First-principles data

Nb2Rh2InSb (I-42d, no. 122) by r²SCAN => modulus of rigidity (G) 67.4 GPa, Young's modulus E 178 GPa, Poisson's coefficient ν 0.32, theoretical density 8.91 g cm⁻³, bulk modulus 167 GPa, A_U 0.01
Ra2Pd2Au (Cmmm, no. 65) by r²SCAN => modulus of rigidity (G) 13 GPa, Young's modulus E 35 GPa
ZrV4W (F-43m, no. 216) by r²SCAN => modulus of rigidity (G) 27.8 GPa, Young's modulus E 79.6 GPa, Poisson's coefficient ν 0.43, theoretical density 8.73 g cm⁻³, bulk modulus 192 GPa, A_U 0.11
Ti3MnB4 (Pmmm, no. 47) by r²SCAN => modulus of rigidity (G) 183 GPa, Young's modulus E 430 GPa, Poisson's coefficient ν 0.17, theoretical density 5.16 g cm⁻³, bulk modulus 216 GPa, A_U 0.34
Fe2Pd7Pt2 (P-1, no. 2) by r²SCAN => modulus of rigidity (G) 66.0 GPa, Young's modulus E 178 GPa, Poisson's coefficient ν 0.35, theoretical density 12.9 g cm⁻³, bulk modulus 196 GPa, A_U 0.96
HfZr2C2 (C2/c, no. 15) by r²SCAN => modulus of rigidity (G) 116 GPa, Young's modulus E 284 GPa
Ag3PdF6 (P21/c, no. 14) by r²SCAN => modulus of rigidity (G) 8.8 GPa, Young's modulus E 25.2 GPa, Poisson's coefficient ν 0.43, theoretical density 6.26 g cm⁻³, bulk modulus 59.4 GPa, A_U 1.6
FeI2 (C2/m, no. 12) by r2SCAN+U+rVV10 => modulus of rigidity (G) 11.3 GPa, Young's modulus E 28.6 GPa, Poisson's coefficient ν 0.27, theoretical density 5.30 g cm⁻³, bulk modulus 18.5 GPa, A_U 2.0 [lab value: FeI2 (P-3m1): density = 5.315 g/cm³]
Pd2CuSn (Pmma) by r²SCAN => modulus of rigidity (G) 32.1 GPa, Young's modulus E 89.9 GPa, Poisson's coefficient ν 0.40, theoretical density 10.7 g cm⁻³, bulk modulus 154 GPa, A_U 2.2 [lab value: Pd2CuSn (cabriite, Pmmm): density = 10.7 g/cm³ (calculated from measured cell, X-ray)]
GaSiSe (R-3m, no. 166) by r2SCAN+rVV10 => modulus of rigidity (G) 26 GPa, Young's modulus E 64 GPa
VRhIr6 (P4/mmm, no. 123) by r²SCAN => modulus of rigidity (G) 216 GPa, Young's modulus E 538 GPa, Poisson's coefficient ν 0.24, theoretical density 19.5 g cm⁻³, bulk modulus 350 GPa, A_U 0.26
Ti3PdZn4 (P4/mmm, no. 123) by r²SCAN => modulus of rigidity (G) 46.4 GPa, Young's modulus E 124 GPa, Poisson's coefficient ν 0.33, theoretical density 7.06 g cm⁻³, bulk modulus 125 GPa, A_U 7.4
CoNi2Rh (Ama2, no. 40) by r²SCAN => modulus of rigidity (G) 84.5 GPa, Young's modulus E 226 GPa, Poisson's coefficient ν 0.34, theoretical density 10 g cm⁻³, bulk modulus 228 GPa, A_U 0.25
Ca3Ni4P4 (Immm, no. 71) by r²SCAN => modulus of rigidity (G) 59.3 GPa, Young's modulus E 150 GPa, Poisson's coefficient ν 0.27, theoretical density 4.56 g cm⁻³, bulk modulus 106 GPa, A_U 0.22
Cu2AuZn (P4/mmm, no. 123) by r²SCAN => modulus of rigidity (G) 43.4 GPa, Young's modulus E 119 GPa, Poisson's coefficient ν 0.37, theoretical density 11.9 g cm⁻³, bulk modulus 149 GPa, A_U 1.2
Mn5N3 (I4/mmm, no. 139) by r²SCAN => modulus of rigidity (G) 93 GPa, Young's modulus E 226 GPa
Ba3SrPd (Pmn21) by r2SCAN+rVV10 => modulus of rigidity (G) 6.9 GPa, Young's modulus E 17.7 GPa, Poisson's coefficient ν 0.28, theoretical density 3.94 g cm⁻³, bulk modulus 13.4 GPa, A_U 0.93
Bi2OS2 (Ibam, no. 72) by r2SCAN+rVV10 => modulus of rigidity (G) 20.8 GPa, Young's modulus E 55.0 GPa, Poisson's coefficient ν 0.32, theoretical density 7.64 g cm⁻³, bulk modulus 49.5 GPa, A_U 2.4
YMoB4 (Pbam, no. 55) by r2SCAN+rVV10 => modulus of rigidity (G) 202 GPa, Young's modulus E 466 GPa
NaH2As3O9 (P-1, no. 2) by r²SCAN => modulus of rigidity (G) 27.1 GPa, Young's modulus E 67.0 GPa, Poisson's coefficient ν 0.24, theoretical density 3.75 g cm⁻³, bulk modulus 40.1 GPa, A_U 1.9
CuAlSiSe4 (I-4) by r2SCAN+rVV10 => modulus of rigidity (G) 27 GPa, Young's modulus E 69 GPa
LiSiBO4 (I-4, no. 82) by r²SCAN => modulus of rigidity (G) 76.8 GPa, Young's modulus E 184 GPa, Poisson's coefficient ν 0.20, theoretical density 2.77 g cm⁻³, bulk modulus 102 GPa, A_U 0.40
Zr2MoSi2 (P4/mbm, no. 127) by r²SCAN => modulus of rigidity (G) 110 GPa, Young's modulus E 272 GPa
Ag2Pt3O8 (C2/m, no. 12) by r²SCAN => modulus of rigidity (G) 32.1 GPa, Young's modulus E 87.7 GPa, Poisson's coefficient ν 0.37, theoretical density 9.12 g cm⁻³, bulk modulus 101 GPa, A_U 3.4
Ba4BiAsO (I4mm, no. 107) by r2SCAN+rVV10 => modulus of rigidity (G) 20.0 GPa, Young's modulus E 50.8 GPa, Poisson's coefficient ν 0.27, theoretical density 5.74 g cm⁻³, bulk modulus 37.4 GPa, A_U 0.09
PdAsS (P213, no. 198) by r²SCAN => modulus of rigidity (G) 42 GPa, Young's modulus E 111 GPa
Sr6Mg23 (Fm-3m) by r²SCAN => modulus of rigidity (G) 19.4 GPa, Young's modulus E 47.8 GPa, Poisson's coefficient ν 0.23, theoretical density 2.18 g cm⁻³, bulk modulus 29.9 GPa, A_U 0.50
Hf4AuC3 (P63/mmc, no. 194) by r²SCAN => modulus of rigidity (G) 100 GPa, Young's modulus E 257 GPa, Poisson's coefficient ν 0.28, theoretical density 13.6 g cm⁻³, bulk modulus 193 GPa, A_U 0.59
BaZr2F10 (C2/c, no. 15) by r²SCAN => modulus of rigidity (G) 15.7 GPa, Young's modulus E 41.6 GPa, Poisson's coefficient ν 0.32, theoretical density 4.24 g cm⁻³, bulk modulus 38.3 GPa, A_U 3.6 [lab value: BaZr2F10 (β): density = 4.35 g/cm³]
Ba3Ag2S4 (C2/m, no. 12) by r2SCAN+rVV10 => modulus of rigidity (G) 24.4 GPa, Young's modulus E 63.2 GPa, Poisson's coefficient ν 0.29, theoretical density 5.32 g cm⁻³, bulk modulus 50.9 GPa, A_U 0.59
RbTe2O6 (C2/m) by r²SCAN => modulus of rigidity (G) 59 GPa, Young's modulus E 144 GPa
Fr2GeO3 (Cmce) by PBEsol => modulus of rigidity (G) 11 GPa, Young's modulus E 30 GPa